With r2SCAN+rVV10, we obtain for orthorhombic ScNiAg3Bi3 in Pmmn a magnetic moment per formula unit of 0.00 μB. With rSCAN, we obtain for tetragonal Li3NiO2 in P4_2/mnm (remark: another spin order may be lower) a magnetic moment per formula unit of 1.00 μB. Calculations on Mn8Co3Pt5 in Pm-3m with r²SCAN yield a magnetic moment per formula unit of 37.08 μB. With HSE, we obtain for monoclinic K2TiO2(O2) in C2/c a magnetic moment per formula unit of 0.00 μB. With r2SCAN+rVV10, we obtain for trigonal Tl2In2SeS3 in P-3m1 a magnetic moment per formula unit of 0.00 μB. With r²SCAN, we obtain for tetragonal Gd4Te7 in P-42m (remark: the magnetic order is undecided) a magnetic moment per formula unit of 0.00 μB. With r²SCAN, we obtain for Fe3Co2 in R-3m a magnetic moment per formula unit of 12.14 μB. With r2SCAN+rVV10, we obtain for monoclinic NaC6O2Br4 in P2_1/c a magnetic moment per formula unit of 0.00 μB.